Within r²SCAN+rVV10, KRu₂Sb₂ (I4/mmm) is found to have a net moment of 0.00 μB/formula unit.
Within PBE, MnCoSb6 (C2/m) (remark: another spin order may be lower) is found to have a total spin moment per formula unit of 2.00 μB.
RaSrCaFeO6 (F-43m) was studied in SCAN (remark: another spin order may be lower), where its net magnetic moment equals 4.0 μB per formula unit.
Within r²SCAN+U, Fe₃Sb₄O₆F₆ (R3m) is found to have a net magnetic moment of 0.00 μB per formula unit.
Rb4IBr3 (Pm-3m) was studied in rev-vdW-DF2, where its total spin moment equals 0.00 μB per formula unit.
Within r²SCAN0, Rb₂ThF₆ (P6̄2m) is found to have a total magnetization per formula unit of 0.00 Bohr magnetons.
FePd (R-3m) was studied in LDA, where its magnetic moment per formula unit equals 3.13 μB.
Within r2SCAN, ScRhNi₂ (P4/mmm) is found to have a total spin moment of 1.14 μB/formula unit.